We ran DFT-LDA on B3 AlSb and found that its unit cell volume (8 atoms) is 227.7 Å³ and its volume per atom is 28.46 Å³.

We ran r2SCAN meta-GGA on K<sub>2</sub>ZnSe<sub>2</sub>O<sub>6</sub> (R-3m, rhombohedral) and found that its unit cell volume (hexagonal axes, 33 atoms) is 490.1 Å³.

We ran r2SCAN+D4 on the scandium zirconium chloride ScZr<sub>3</sub>Cl<sub>4</sub> (C2/m, monoclinic) and found that its unit cell volume (Z = 4) is 734.4 Å³ and its volume per atom is 22.95 Å³.

When the rubidium potassium iodide Rb<sub>3</sub>KI<sub>4</sub> (Cmmm, orthorhombic) is calculated with PET-MAD-S 1.6 (machine-learned potential), the unit cell volume is 784.6 Å³ and the number of formula units Z is 2.